Simulation summary

Calculations on Hf2ON2 in P1 with HSE06 yield a theoretical Eg^dir of 3.25 eV, a theoretical energy gap including spin-orbit interaction of 3.16 eV and a theoretical smallest direct gap including spin–orbit coupling (SOC) of 3.25 eV.
With HSE06, we obtain for SrLaAgS3 in Cmcm a theoretical Eg^dir of 2.98 eV and a theoretical energy gap including spin-orbit interaction of 2.71 eV.
With r²SCAN, we obtain for SrInRhO4 in Pmc2_1 a theoretical Eg^dir of 1.74 eV.
Calculations on Tl3TmY2S6 in C2/m with HSE06 (remark: 4f levels left out) yield a theoretical Eg^dir of 2.58 eV, a theoretical energy gap including spin-orbit interaction of 1.87 eV and a theoretical smallest direct gap including spin–orbit coupling (SOC) of 2.36 eV.
Calculations on Rb3La2YSe6 in C2/m with HSE06 yield a theoretical Eg^dir of 3.22 eV, a theoretical energy gap including spin-orbit interaction of 2.78 eV and a theoretical smallest direct gap including spin–orbit coupling (SOC) of 3.19 eV.
Calculations on CdSiSb2 in I-42d with HSE06+D3 yield a theoretical Eg^dir of 1.22 eV, a mass density of 5.54 g/cm^3 and an energy above the convex hull of competing phases of 105 meV per atom.
Calculations on ZnSc2O4 in Fd-3m with r2SCANh yield a theoretical Eg^dir of 4.62 eV, a mass density of 4.40 g/cm^3 and an energy above the convex hull of competing phases of 40 meV per atom.
Calculations on Rb2ReO2F4 in Cmc21 with HSE06 yield a theoretical Eg^dir of 2.37 eV.
Calculations on o-lithium borohydride with HSE06 yield a theoretical Eg^dir of 8.43 eV.
With HSE06, we obtain for Ba(SH)I in P6_3mc a theoretical Eg^dir of 4.92 eV, a theoretical energy gap including spin-orbit interaction of 4.61 eV and a theoretical smallest direct gap including spin–orbit coupling (SOC) of 4.80 eV.
Calculations on NaCaHO in Pm with HSE06 yield a theoretical Eg^dir of 5.05 eV.
Calculations on Cs2HgSn3Se8 in P2_12_12_1 with B3LYP (remark: it relaxed far from the starting structure) yield a theoretical Eg^dir of 2.53 eV. As measured, Cs2HgSn3Se8 (P212121) has a band gap of 1.96 eV (orthorhombic).